Calculated properties

As2O6Tl (P-31m), for T = 600 K by r2SCAN -> phonon thermal conductivity in the a direction inside one 100 nm grain 3.9 W/(m·K), b-axis lattice thermal conductivity of a single 100 nm grain 3.9 W/(m·K), intragrain lattice thermal conductivity along c for a grain size of 100 nm 0.48 W/(m·K)
rubidium lutetium selenide (RbLuSe2) (R-3m), for T = 300 K by r2SCAN+rVV10 -> phonon thermal conductivity in the a direction inside one 100 nm grain 3.1 W/(m·K), b-axis lattice thermal conductivity of a single 100 nm grain 3.1 W/(m·K), intragrain lattice thermal conductivity along c for a grain size of 100 nm 1.6 W/(m·K)
CuGeRhS4 (Imma), for T = 600 K by r2SCAN -> phonon thermal conductivity in the a direction inside one 100 nm grain 3.0 W/(m·K), b-axis lattice thermal conductivity of a single 100 nm grain 3.3 W/(m·K), intragrain lattice thermal conductivity along c for a grain size of 100 nm 3.2 W/(m·K)
GaO (Imm2), at 300 K by r2SCAN -> phonon thermal conductivity in the a direction inside one 100 nm grain 23 W/(m·K), b-axis lattice thermal conductivity of a single 100 nm grain 12 W/(m·K), intragrain lattice thermal conductivity along c for a grain size of 100 nm 17 W/(m·K)
cesium dysprosium sulfide (CsDyS2) (P63/mmc), for T = 600 K by r2SCAN+rVV10 -> phonon thermal conductivity in the a direction inside one 100 nm grain 1.8 W/(m·K), b-axis lattice thermal conductivity of a single 100 nm grain 1.8 W/(m·K), intragrain lattice thermal conductivity along c for a grain size of 100 nm 0.94 W/(m·K)
Cu2GeHgS2Se2 (Fmm2), for T = 300 K by r2SCAN -> phonon thermal conductivity in the a direction inside one 100 nm grain 1.0 W/(m·K), b-axis lattice thermal conductivity of a single 100 nm grain 1.1 W/(m·K), intragrain lattice thermal conductivity along c for a grain size of 100 nm 0.73 W/(m·K)
lanthanum manganese iron sulfide (La3MnFeS7) (P63), for T = 300 K by r2SCAN -> phonon thermal conductivity in the a direction inside one 100 nm grain 1.0 W/(m·K), b-axis lattice thermal conductivity of a single 100 nm grain 1.0 W/(m·K), intragrain lattice thermal conductivity along c for a grain size of 100 nm 1.5 W/(m·K)
B2CaLi4O6 (Pnnm), for T = 300 K by r2SCAN -> phonon thermal conductivity in the a direction inside one 100 nm grain 2.8 W/(m·K), b-axis lattice thermal conductivity of a single 100 nm grain 2.6 W/(m·K), intragrain lattice thermal conductivity along c for a grain size of 100 nm 3.7 W/(m·K)
In2SnS (I-42d), at 300 K by r2SCAN+rVV10 -> phonon thermal conductivity in the a direction inside one 100 nm grain 2.3 W/(m·K), b-axis lattice thermal conductivity of a single 100 nm grain 2.3 W/(m·K), intragrain lattice thermal conductivity along c for a grain size of 100 nm 2.1 W/(m·K)
As4Be2SiSn (I-4), for T = 600 K by r2SCAN -> phonon thermal conductivity in the a direction inside one 100 nm grain 7.2 W/(m·K), b-axis lattice thermal conductivity of a single 100 nm grain 7.2 W/(m·K), intragrain lattice thermal conductivity along c for a grain size of 100 nm 5.7 W/(m·K)
vanadium monoselenide (P63/mmc), for T = 600 K by r2SCAN -> phonon thermal conductivity in the a direction inside one 100 nm grain 5.6 W/(m·K), b-axis lattice thermal conductivity of a single 100 nm grain 5.6 W/(m·K), intragrain lattice thermal conductivity along c for a grain size of 100 nm 9.4 W/(m·K)
B2MgO6Si (R-3), for T = 600 K by r2SCAN -> phonon thermal conductivity in the a direction inside one 100 nm grain 11 W/(m·K), b-axis lattice thermal conductivity of a single 100 nm grain 11 W/(m·K), intragrain lattice thermal conductivity along c for a grain size of 100 nm 5.8 W/(m·K)
cesium gallium sulfide (CsGa3S5) (P21/c), for T = 300 K by r2SCAN+rVV10 -> phonon thermal conductivity in the a direction inside one 100 nm grain 0.44 W/(m·K), b-axis lattice thermal conductivity of a single 100 nm grain 0.78 W/(m·K), intragrain lattice thermal conductivity along c for a grain size of 100 nm 1.0 W/(m·K)
rubidium zinc arsenide (RbZn4As3) (P4/mmm), for T = 300 K by r2SCAN -> phonon thermal conductivity in the a direction inside one 100 nm grain 1.7 W/(m·K), b-axis lattice thermal conductivity of a single 100 nm grain 1.7 W/(m·K), intragrain lattice thermal conductivity along c for a grain size of 100 nm 0.45 W/(m·K)
AsCaO6Ta (P-31c), for T = 300 K by r2SCAN -> phonon thermal conductivity in the a direction inside one 100 nm grain 4.8 W/(m·K), b-axis lattice thermal conductivity of a single 100 nm grain 4.8 W/(m·K), intragrain lattice thermal conductivity along c for a grain size of 100 nm 2.3 W/(m·K)
BaCaFeF7 (P2/c), at 300 K by r2SCAN+U -> phonon thermal conductivity in the a direction inside one 100 nm grain 1.1 W/(m·K), b-axis lattice thermal conductivity of a single 100 nm grain 0.92 W/(m·K), intragrain lattice thermal conductivity along c for a grain size of 100 nm 0.80 W/(m·K)
B2S2Se (I41md), for T = 300 K by r2SCAN -> phonon thermal conductivity in the a direction inside one 100 nm grain 7.8 W/(m·K), b-axis lattice thermal conductivity of a single 100 nm grain 7.8 W/(m·K), intragrain lattice thermal conductivity along c for a grain size of 100 nm 6.8 W/(m·K)
CaFeLaO6Ta (Pc), for T = 300 K by r2SCAN+U -> phonon thermal conductivity in the a direction inside one 100 nm grain 2.2 W/(m·K), b-axis lattice thermal conductivity of a single 100 nm grain 1.9 W/(m·K), intragrain lattice thermal conductivity along c for a grain size of 100 nm 2.2 W/(m·K)
magnesium boron nitride (P4/mmm), for T = 300 K by r2SCAN -> phonon thermal conductivity in the a direction inside one 100 nm grain 13 W/(m·K), b-axis lattice thermal conductivity of a single 100 nm grain 13 W/(m·K), intragrain lattice thermal conductivity along c for a grain size of 100 nm 7.3 W/(m·K)
cobalt hydroxychloride (C2/m), for T = 300 K by r2SCAN+U -> phonon thermal conductivity in the a direction inside one 100 nm grain 3.9 W/(m·K), b-axis lattice thermal conductivity of a single 100 nm grain 2.9 W/(m·K), intragrain lattice thermal conductivity along c for a grain size of 100 nm 3.5 W/(m·K)
Rb2TlBi (P21/m), at 300 K by r2SCAN+rVV10 -> phonon thermal conductivity in the a direction inside one 100 nm grain 0.33 W/(m·K), b-axis lattice thermal conductivity of a single 100 nm grain 0.68 W/(m·K), intragrain lattice thermal conductivity along c for a grain size of 100 nm 0.32 W/(m·K)
NiS14Si2Y6 (P3), for T = 300 K by r2SCAN -> phonon thermal conductivity in the a direction inside one 100 nm grain 1.2 W/(m·K), b-axis lattice thermal conductivity of a single 100 nm grain 1.2 W/(m·K), intragrain lattice thermal conductivity along c for a grain size of 100 nm 1.4 W/(m·K)
MgInAlF6 (P312), at 300 K by r2SCAN -> phonon thermal conductivity in the a direction inside one 100 nm grain 1.8 W/(m·K), b-axis lattice thermal conductivity of a single 100 nm grain 1.8 W/(m·K), intragrain lattice thermal conductivity along c for a grain size of 100 nm 0.42 W/(m·K)
Er2O4SeSi (Pbcm), for T = 600 K by r2SCAN -> phonon thermal conductivity in the a direction inside one 100 nm grain 1.2 W/(m·K), b-axis lattice thermal conductivity of a single 100 nm grain 1.9 W/(m·K), intragrain lattice thermal conductivity along c for a grain size of 100 nm 1.2 W/(m·K)